Calculated properties

Crystal & Space group & Theory & R at λ = 450 nm [%] & R at λ = 550 nm [%] & R at λ = 633 nm [%] & R at λ = 650 nm [%] \\
\hline
AuZn3 & P6_3/mmc & r²SCAN & 77 & 69 & 64 & 63 \\
TiIrSi & P-62m & r²SCAN & 45 & 50 & 54 & 54 \\
LaRh2Bi & Pnma & r²SCAN & 43 & 47 & 55 & 56 \\
LaRh2GaGe & I4mm & r²SCAN & 49 & 43 & 48 & 49 \\
YCuSn & P63mc & r²SCAN & 47 & 57 & 60 & 59 \\
Ni9Ge4B2 & I-42m & r²SCAN & 47 & 52 & 56 & 56 \\
Y2PtSn & P2_1/m & r²SCAN & 40 & 52 & 54 & 54 \\
BaAg3Sn & I4mm & r²SCAN & 60 & 57 & 58 & 57 \\
La3AcRu & C2/m & r²SCAN & 53 & 60 & 59 & 59 \\
Co2PdSe4 & C2/m & r²SCAN & 46 & 51 & 54 & 55 \\
HfCuGa & P6_3mc & r²SCAN & 42 & 47 & 52 & 54 \\
BaCaZn2In2 & P-3m1 & r²SCAN & 50 & 59 & 58 & 57 \\